Simulation summary

Li3BiO4 [Pmn21] by PET-OMAD-S (machine-learned potential) => conventional cell volume (Z = 2) 190.9 Å³
rhombohedral La4Hf3O12 [R-3] by GGA-PBE => conventional cell volume (hexagonal axes, 57 atoms) 785.7 Å³, volume per atom 13.78 Å³
tetragonal Li3AuGa2 [I41/amd] by r²SCAN => conventional cell volume 351.8 Å³, number of atoms in the cell 24
tetragonal YAgIn5 [P4/mmm] by HSE => conventional cell volume 173.2 Å³, number of formula units Z 1
tetragonal MoMn2Al5 [I4/mmm] by HSE (remark: doubtful) => conventional cell volume (Z = 2) 236.4 Å³
trigonal Ca3Cu2Zn2P4 [P-3m1] by HISS => conventional cell volume (11 atoms) 206.5 Å³, volume per atom 18.78 Å³
hexagonal SmRu2 [P6/mmm] by GGA-PBE => conventional cell volume 64.71 Å³, number of atoms in the cell 3
cubic MgYCu2 [Fm-3m] by HSE => conventional cell volume (Z = 4) 298.2 Å³, volume per atom 18.63 Å³
monoclinic SrMnCu9P4 [C2/m] by GGA-PBE => conventional cell volume (60 atoms) 863.4 Å³, volume per atom 14.39 Å³
tetragonal NbW2CrAs2 [P4mm] by GGA-PBE => conventional cell volume (6 atoms) 95.70 Å³, volume per atom 15.95 Å³
rhombohedral La2Rh17 [R-3m] by r²SCAN => conventional cell volume (hexagonal axes, 57 atoms) 913.1 Å³, volume per atom 16.02 Å³
cubic Zn2GaSi [Fm-3m] by MACE-MPA-0 (machine-learned potential) => conventional cell volume (16 atoms) 269.1 Å³, volume per atom 16.82 Å³
Rb4NaAgLi2Te4 [I-42m] by r²SCAN => conventional cell volume 817.0 Å³, number of formula units Z 2, volume per atom 34.04 Å³
cubic La3SbI3 [I4132] by r2SCAN+rVV10 => conventional cell volume 2118 Å³, number of atoms in the cell 56, volume per atom 37.83 Å³
monoclinic MgHgZnSSe2 [Cc] by r²SCAN => conventional cell volume 594.5 Å³, number of formula units Z 4
tetragonal Ru2Rh4In5Ga [I4mm] by PET-MAD-S 1.6 (machine-learned potential) => conventional cell volume 383.8 Å³, number of formula units Z 2, volume per atom 15.99 Å³
orthorhombic Ba5(BO3)3Cl [C2221] by PBE0 => conventional cell volume (Z = 4) 1238 Å³, volume per atom 17.19 Å³
B2 MgSc [Pm-3m] by DFT-LDA => conventional cell volume 43.43 Å³, number of atoms in the cell 2
trigonal Al4AsSb3 [P3m1] by GGA-PBEsol => conventional cell volume 221.3 Å³, number of formula units Z 1
TiInF6 [R-3m] by HISS => conventional cell volume (hexagonal axes, Z = 3) 300.8 Å³, volume per atom 12.53 Å³
tetragonal TiPtRu2 [P4/mmm] by GGA-PBEsol => conventional cell volume (Z = 1) 56.15 Å³
Li4Mg2Cd2BiSb3 [Fmm2] by GGA-PBEsol => conventional cell volume (Z = 4) 1176 Å³, volume per atom 24.50 Å³
orthorhombic Sc3Ni2Si3 [Cmcm] by r2SCAN+rVV10 => conventional cell volume 495.7 Å³, number of formula units Z 4
rhombohedral TlLu2CuTe4 [R3m] by r2SCAN+rVV10 => conventional cell volume (hexagonal axes) 716.9 Å³, number of formula units Z 3
monoclinic In2Se5 [Cc] by rev-vdW-DF2 => conventional cell volume 773.5 Å³, number of atoms in the cell 28
orthorhombic ZrNiGe [Pnma] by r²SCAN => conventional cell volume (Z = 4) 186.5 Å³
Bi2ScAlO6 [P4/mmm] by GGA-PBEsol => conventional cell volume (Z = 1) 117.3 Å³
Zn5S2Se2Te [Imm2] by PET-OMAD-S (machine-learned potential) => conventional cell volume 442.0 Å³, number of formula units Z 2
orthorhombic Ba4SrPbN2Bi2 [Cmmm] by SOGGA => conventional cell volume 607.2 Å³, number of formula units Z 2
rhombohedral Cr3Se8 [R-3] by r²SCAN => conventional cell volume (hexagonal axes) 689.7 Å³, number of atoms in the cell 33
tetragonal HfPdNi2Ge2 [P4mm] by DFT-LDA => conventional cell volume 84.05 Å³, number of atoms in the cell 6, volume per atom 14.01 Å³
orthorhombic dihafnium nitride (Hf2N) [Pnnm] by r2SCAN+D3(BJ)-ATM => conventional cell volume 91.31 Å³, number of formula units Z 2